Calculated properties

zirconium palladium germanide (ZrPdGe2) (space group Pmc2_1) by PET-OMat-S (machine-learned potential) → unit cell volume (Z = 2) 144.7 Å³
AlSb (space group P63/mmc) by PET-MAD-S 1.6 (machine-learned potential) → volume of the conventional unit cell (4 atoms) 112.0 Å³
C40 TaGe2 by DFT-PBEsol → conventional cell volume 142.3 Å³, number of atoms in the cell 9, volume per atom 15.81 Å³
Cu2Cr3NbS8 (space group R-3m) by DFT-PBEsol → volume of the unit cell (hexagonal axes) 695.1 Å³, number of formula units Z 3, volume per atom 16.55 Å³
zinc blende CdS by r2SCAN+rVV10 → unit cell volume (8 atoms) 200.2 Å³
magnesium yttrium bismuth oxide (Mg2YBiO6) (space group R3) by PET-OMat-S (machine-learned potential) → cell volume V (hexagonal axes) 379.4 Å³, number of atoms in the cell 30
Ca2STe (space group R3m) by PET-OMat-S (machine-learned potential) → volume of the unit cell (hexagonal axes) 336.6 Å³, number of formula units Z 3
V2Ni (space group Fm-3m) by DFT (LDA) → volume of the conventional unit cell (12 atoms) 162.9 Å³
defect chalcopyrite CdGa2Te4 by DFT-PBEsol → unit cell volume (Z = 2) 437.9 Å³
In4 N1 Sb3 (space group P3m1) by SevenNet-0 (machine-learned potential) → cell volume (8 atoms) 244.2 Å³
Ba8CaMg2 intermetallic (space group Immm) by DFT (r2SCAN) → volume of the conventional unit cell (Z = 2) 1179 Å³
chalcopyrite CuAlS2 (space group I-42d) by hybrid DFT (HSE06) → unit cell volume 298.8 Å³, number of atoms in the cell 16